Crystal; Space group; Functional; Result
Ag2Al2SSe3; C2; r²SCAN; "unit cell volume 378.8 Å³; number of formula units Z 2"
orthorhombic calcium manganite; -; r²SCAN; "unit cell volume 204.8 Å³; number of formula units Z 4; volume per atom 10.24 Å³"
CrNbP2W2; P4mm; PET-OMat-S (machine-learned potential); "unit cell volume 87.17 Å³; number of atoms in the cell 6; volume per atom 14.53 Å³"
Hf2ZrSe6; R-3; rVV10; "unit cell volume (hexagonal axes, 27 atoms) 698.1 Å³; volume per atom 25.86 Å³"
wurtzite aluminum antimonide; -; PBE+D3; "unit cell volume 119.1 Å³; number of formula units Z 2"
Cs2Pt; P-3m1; r²SCAN; unit cell volume (3 atoms) 137.9 Å³
CdBi2; Pnnm; r2SCAN+rVV10; "unit cell volume 182.9 Å³; number of atoms in the cell 6"
AlCl6In; C2/c; MACE-MPA-0+D3(BJ) (machine-learned potential); "unit cell volume 798.5 Å³; number of formula units Z 4"
ordered In0.8Al0.2As; I-4m2; PET-OMat-S (machine-learned potential); "unit cell volume 565.9 Å³; number of atoms in the cell 20"
Al4Ni3; C2/m; GGA-PBE; "unit cell volume 202.8 Å³; number of formula units Z 2"
AlInS3; R3c; GGA-PBEsol; "unit cell volume (hexagonal axes) 577.4 Å³; number of atoms in the cell 30; volume per atom 19.25 Å³"
Fe6Ge4Li; R-3m; PET-OMat-S (machine-learned potential); unit cell volume (hexagonal axes, Z = 3) 426.7 Å³
RuAgRh2; P3m1; r²SCAN; unit cell volume (4 atoms) 58.14 Å³
ScAlO3; P63/mmc; LDA; unit cell volume (10 atoms) 100.2 Å³
Bi2IrO5; P2/c; r2SCAN+rVV10; unit cell volume (Z = 2) 237.4 Å³
Ge5Sn; Cm; SOGGA; "unit cell volume 293.2 Å³; number of atoms in the cell 12"
LiGaO2; P3m1; GGA-PBE; unit cell volume (4 atoms) 44.88 Å³
brucite magnesium hydroxide; -; MS2; unit cell volume (5 atoms) 40.00 Å³
BGaPt3; Cmcm; r²SCAN; unit cell volume (Z = 4) 277.6 Å³
GeNi6Si5; Pm; GGA-PBE; unit cell volume (Z = 1) 144.0 Å³
Bi3SbSe2Te4; Pm; MACE-MPA-0+D3(BJ) (machine-learned potential); "unit cell volume 316.0 Å³; number of formula units Z 1; volume per atom 31.60 Å³"
chromium(III) sulfide; Pnma; r2SCAN+rVV10; unit cell volume (20 atoms) 355.0 Å³
CSnZr6; R-3; r²SCAN; unit cell volume (hexagonal axes, Z = 3) 504.7 Å³
AgAl4CoNi2; P4/mmm; rev-vdW-DF2; unit cell volume (8 atoms) 102.8 Å³
A15 IrTi3; -; PET-OMat-S (machine-learned potential); "unit cell volume 126.0 Å³; number of atoms in the cell 8; volume per atom 15.75 Å³"
CuKSe3TeY2; Cmcm; r2SCAN+rVV10; "unit cell volume 853.4 Å³; number of atoms in the cell 32"
As3La5; P63/mcm; GGA-PBEsol; "unit cell volume (Z = 2) 441.4 Å³; volume per atom 27.59 Å³"
CaW2Si2C; P4/mmm; r²SCAN; unit cell volume (Z = 1) 95.28 Å³
ScWCu2C; P-1; r²SCAN; "unit cell volume 527.6 Å³; number of formula units Z 8; volume per atom 13.19 Å³"
La2Rh4GeP3; P-4m2; r²SCAN; "unit cell volume 173.1 Å³; number of formula units Z 1"
TaV; Pm-3m; GGA-PBEsol; "unit cell volume (Z = 1) 30.72 Å³; volume per atom 15.36 Å³"
S2Zr3; I4/mmm; rVV10; "unit cell volume 198.5 Å³; number of atoms in the cell 10; volume per atom 19.85 Å³"